Calculated properties

| crystal | symmetry | method | result |
|---|---|---|---|
| KBiS2 | R-3m | r2SCAN+rVV10 | effective mass of electrons in the (001) plane 0.20 m₀; effective electron mass in the c direction 2.8 m₀ |
| Cs4CdCl6 | R-3c, no. 167 | r2SCAN+rVV10 | effective mass of electrons in the (001) plane 0.53 m₀; effective electron mass in the c direction 0.52 m₀ |
| RbPdPaS3 | Cmcm | r2SCAN+rVV10 | electron mass parallel to the a-axis 3.7 m₀ |
| RbAuI2Br2 | P21/c, no. 14 | r2SCAN+rVV10 | m_e* at 13° from the ab-plane normal 1.5 m₀; electron effective mass at 13° from the a axis 3.1 m₀; electron effective mass m_e* along the b direction 5.5 m₀ |
| CsPbErBr6 | P312, no. 149 | r2SCAN+rVV10 | effective mass of electrons in the (001) plane 1.4 m₀; effective electron mass in the c direction 2.0 m₀ |
| RbMnF4 | P21/c | r2SCAN+U | electron effective mass m_e* along the b direction 5.8 m₀; effective electron mass in the c direction 7.5 m₀; electron effective mass m* parallel to the reciprocal axis a* 23 m₀ |
| CdNpBr6 | C2/m | r2SCAN+rVV10 | m_e* at 8° from c 9.8 m₀; effective mass of conduction electrons along a direction inclined 8° to the reciprocal lattice vector a* 31 m₀ |
| K2PuAs2O6 | C2/m, no. 12 | r2SCAN | effective mass of conduction electrons along a direction inclined 6° to the reciprocal lattice vector a* 3.1 m₀; electron effective mass m_e* along the b direction 8.1 m₀; m_e* at 6° from c 40 m₀ |
| YbBr2 | Pbca | r2SCAN+rVV10 | effective electron mass in the c direction 0.26 m₀; electron mass parallel to the a-axis 0.31 m₀; electron effective mass m_e* along the b direction 0.32 m₀ |
| MgICl | P21/m, no. 11 | r2SCAN+rVV10 | m_e* at 3° from the ab-plane normal 0.44 m₀; m_e* perpendicular to that axis 0.34 m₀ |
| RbNpTaO6 | Imma, no. 74 | r2SCAN | electron effective mass m_e* along the b direction 2.1 m₀; effective electron mass in the c direction 5.0 m₀; electron mass parallel to the a-axis 8.7 m₀ |
| La2Te3 | Pnma | r2SCAN+rVV10 | effective electron mass in the c direction 0.44 m₀; electron effective mass m_e* along the b direction 0.45 m₀; electron mass parallel to the a-axis 0.56 m₀ |
| Sm3SbO7 | Cmcm, no. 63 | r2SCAN | electron mass parallel to the a-axis 0.56 m₀; effective electron mass in the c direction 0.58 m₀; electron effective mass m_e* along the b direction 0.59 m₀ |
| C9H10AsNO4 | P-1 | r2SCAN+rVV10 | electron effective mass along a direction 15° from [011] 2.1 m₀; electron effective mass along a direction 7° from [1−11] 6.7 m₀; electron effective mass along a direction 3° from [110] 11 m₀ |
| C9H19ClN2O2S2Si | Pc, no. 7 | r2SCAN+rVV10 | electron effective mass at 15° from the a axis 16 m₀; electron effective mass m_e* along the b direction 18 m₀ |
| K2TlNpO5 | Immm, no. 71 | r2SCAN | electron effective mass m_e* along the b direction 11 m₀; electron mass parallel to the a-axis 41 m₀ |
| CsCoRe2O8 | C2/m, no. 12 | r2SCAN+U | electron mass parallel to the a-axis 1.7 m₀; electron effective mass m_e* along the b direction 8.4 m₀; electron effective mass perpendicular to the ab plane 11 m₀ |
| double perovskite Sr2CuIrO6 | - | r2SCAN | effective mass of electrons in the (001) plane 1.4 m₀; effective electron mass in the c direction 8.1 m₀ |
| MgMnSi2O6 | C2/c, no. 15 | r2SCAN+U | electron effective mass perpendicular to the ab plane 0.43 m₀; electron effective mass m_e* along the b direction 0.45 m₀; electron mass parallel to the a-axis 0.46 m₀ |
| C11H12ClFN2O2 | P-1 | r2SCAN+rVV10 | m_e* at 9° from b 3.1 m₀; m_e* at 9° from the ab-plane normal 11 m₀; effective mass of conduction electrons along a direction inclined 2° to the reciprocal lattice vector a* 18 m₀ |
| C13H21Cl2Ir | P-1 | r2SCAN+rVV10 | effective mass of conduction electrons along a direction inclined 12° to the reciprocal lattice vector a* 2.0 m₀; m_e* at 9° from b 4.2 m₀; m_e* at 8° from the ab-plane normal 15 m₀ |
| Rb2ErPuTe4 | P2/m, no. 10 | r2SCAN+rVV10 | electron effective mass m_e* along the b direction 4.9 m₀; electron mass parallel to the a-axis 27 m₀ |
| Tl3PaGe2Te6 | C2/m | r2SCAN+rVV10 | m_e* at 5° from c 9.6 m₀; electron effective mass m_e* along the b direction 13 m₀; effective mass of conduction electrons along a direction inclined 5° to the reciprocal lattice vector a* 14 m₀ |
| Ba2SnP2 | P21/c, no. 14 | r2SCAN+rVV10 | electron effective mass m_e* along the b direction 0.40 m₀; effective electron mass in the c direction 0.59 m₀; electron effective mass m* parallel to the reciprocal axis a* 5.8 m₀ |